DFT results

La2ScAg (P4mm)
functional: PBEsol
lowest zone-centre optic mode frequency (negative when imaginary): 59.79 cm-1

tetragonal AgIn3Sb2Te2 (#115)
functional: HSE06+D3
magnetization M: 0.00 μ_B/atom

trigonal Ge7Si3Sn2 (#156), +4.5% shear strain between [1-100] and [11-20]
functional: r2SCAN
lowest zone-centre optic mode frequency (negative when imaginary): 37.75 cm-1

tetragonal Cu4HfIn2Ti (#123)
functional: r2SCAN
electrical resistivity at 300 K: 17.2 uOhm cm

SeO3 (R-3c)
functional: r2SCAN
density ρ: 5.521 g/cm³
average nearest-neighbor distance: 1.813 Å
unit-cell parameter a: 4.650 Å
length of lattice vector c: 12.23 Å
Se-site bond length averaged over the 6 nearest neighbours: 1.813 Å
measured: SeO3 (P-421c): density 3.44 g/cm³

tetragonal Rh3Ti4 (#139)
functional: r2SCAN
signed spin polarisation of the current (majority +, minority −): 0.00 %
min. plasma freq. over all directions: 2.42 eV
plasma frequency maximized over polarization directions: 4.69 eV
resistivity–MFP product: 9.8 10⁻¹⁶ Ω m²
ρ × λ (best axis): 7.5 10⁻¹⁶ Ω m²
resistivity × electron MFP, worst axis: 24.4 10⁻¹⁶ Ω m²

monoclinic Ba2GePt6Zn (#12)
functional: r2SCAN
bare conduction-electron plasma energy E_p: 2.65 eV
lowest unscreened intraband plasma energy over electric-field directions: 1.93 eV
lowest-energy plasmon: 11.37 eV
solar absorptance α_s (opaque): 48 %
daylight transmittance of a 10 nm film: 22 %
spectral width of the hyperbolic regime: 0.00 eV

Pnma SrZrO3(010) on I4/mmm Ba2SnO4(001)
functional: r2SCAN+rVV10
separation work: 2.59 J/m²
shortest interatomic distance across the interface: 2.12 Å
interface dipole potential: 1.73 eV

tetragonal Co4LiSb4V3 (#121)
functional: r2SCAN
main component V_zz of the EFG tensor at Li: 0.026 ×10²¹ V/m²
Li quadrupolar asymmetry parameter η_Q: 0.00
magnitude of C_Q(Li): 0.025 MHz
highest nuclear quadrupole resonance frequency of lithium: 0.013 MHz
main component V_zz of the EFG tensor at Co: -3.71 ×10²¹ V/m²
Co quadrupolar asymmetry parameter η_Q: 0.21

cubic diamond (C), Ge–H complex (Ge_C–H_i)
functional: r2SCAN
remark: Ge_C–H_i(0) is lower with its parts further apart
E(+/0) - E_VBM: 1.64 eV
acceptor ionization energy (0/-): 3.33 eV

trirutile Cr2MoO6
functional: r2SCAN+U
main component V_zz of the EFG tensor at Cr: 0.33 ×10²¹ V/m²
Cr quadrupolar asymmetry parameter η_Q: 0.42
magnitude of C_Q(Cr): 1.21 MHz
highest nuclear quadrupole resonance frequency of chromium: 0.621 MHz
main component V_zz of the EFG tensor at Mo: 2.86 ×10²¹ V/m²
Mo quadrupolar asymmetry parameter η_Q: 0.86

ε-Fe
functional: r2SCAN
unit-cell parameter a: 2.434 Å
length of lattice vector c: 3.845 Å
density ρ: 9.402 g/cm³
average nearest-neighbor distance: 2.381 Å
shortest Fe–X distance (X in the first shell): 2.381 Å
longest Fe bond length in the first coordination shell: 2.434 Å
measured: Fe (cubic): density 7.87 g/cm³

orthorhombic O4WY (#65)
functional: r2SCAN+U and HSE06
strongest infrared line wavenumber: 528 cm-1
infrared intensity I_IR of the strongest IR-active phonon: 2541 km/mol
total IR intensity: 8083 km/mol
largest ω_LO among the polar modes: 859 cm-1

trigonal Cl6InPbY (#163)
functional: r2SCAN+rVV10
conduction-band effective mass: 1.70 m₀

MgGe0.625Si0.375As2 (#122), configurationally random alloy
functional: HSE06
theoretical E_gap with SO coupling: 1.75 eV

NiGa2Al6 (P-62m)
functional: r2SCAN
lightness in the CIE L*a*b* color space: 87
CIELAB red-green coordinate a*: 3
colour coordinate b*: -2
chroma (C*_ab): 4

Sr3V2O6 (P-1)
functional: r2SCAN+U
hull distance: 0.0 meV atom⁻¹
density ρ: 5.25 g/cm³

Mg3HgTe4 (P-43m)
functional: TM
theoretical lowest direct bandgap: 1.448 eV

orthorhombic SSn (#38), N incorporated on the S sublattice (N_S) (4-fold site), 1 in 12
functional: LDA
density of states within about 0.4 eV of the Fermi energy: 0.210 states/eV per atom

trigonal O6ScTeY (#163), holes in the valence band
functional: r2SCAN + spin-orbit coupling
remark: The holes are so heavy that they may hop rather than move in bands, which the calculation assumes
maximum PF/τ at 300 K: 20 ×10¹⁰ W/(m K² s)
maximum PF/τ at 600 K: 25 ×10¹⁰ W/(m K² s)
maximum PF/τ at 900 K: 25 ×10¹⁰ W/(m K² s)

tetragonal Ge3RuSr (#107)
functional: r2SCAN
shortest Ru–Ge bond length: 2.38 Å
shortest Sr–Ge bond length: 3.27 Å

cubic BaNaO6ScW (#216)
functional: PBEsol
lowest zone-centre optic mode frequency (negative when imaginary): -36.78 cm-1
direction-averaged optical dielectric constant: 5.171
direction-averaged n(0): 2.274
Δn (n_e − n_o): 0.000

tungstenite (S2W) (#194), Fe interstitial defect (Fe_i)
functional: r2SCAN+rVV10 with HSE06 band edges
emission FWHM at 300 K for hole capture in charge state 0: 0.24 eV

Fm-3m Ca(100) on Fm-3m CaS(100), fit 2
functional: r2SCAN+rVV10 with HSE06 band edges
remark: this method failed a lab check: a barrier's change between two metals on one substrate
Schottky barrier height for electrons: 0.177 eV
Schottky barrier height for holes: 3.22 eV

hexagonal GaRhTa (#189)
functional: r2SCAN
K_0: 219 GPa

rhombohedral CoO6ReSr2 (#148)
functional: r2SCAN+U
electronic DOS at the Fermi energy: 0.11 per eV per atom

hexagonal Ag2CaIn (10-10) surface (#194), 8.2 Å film
functional: WC
remark: doubtful: it includes the strain energy of another functional's geometry
specific surface energy: 1.15 J/m²

Pb3CdS2Se2 (R3m), +1.2% shear strain between [11-20] and [1-100]
functional: DD-r2SCANH
theoretical E_g: 1.11 eV

rhombohedral BiO6SbSr2 (#148)
functional: MACE-MPA-0 (machine-learned potential)
heat of formation: -2.21 eV per atom

rhombohedral N5SiZr4 (#166)
functional: optB88-vdW
remark: doubtful
density of states within about 0.2 eV of the Fermi energy: 0.376 states/eV per atom

tetragonal Hf4PdPt (#123)
functional: r2SCAN
cell volume per atom: 19.3 Å³ per atom

cubic Ga2La6NO (#225)
functional: r2SCAN+rVV10
orbital-resolved DOS at E_F for La 5d (eV⁻¹ per La atom): 0.53
orbital-resolved DOS at E_F for La 4f (eV⁻¹ per La atom): 0.064
orbital-resolved DOS at E_F for Ga 4s (eV⁻¹ per Ga atom): 0.002
orbital-resolved DOS at E_F for Ga 4p (eV⁻¹ per Ga atom): 0.17
orbital-resolved DOS at E_F for O 2p (eV⁻¹ per O atom): 0.022
orbital-resolved DOS at E_F for N 2p (eV⁻¹ per N atom): 0.024